Simulation summary

[SevenNet-0 (machine-learned potential)] orthorhombic La4Zn8In3Ga (Fmm2, No. 42): conventional cell volume = 1415 Å³, number of formula units Z = 4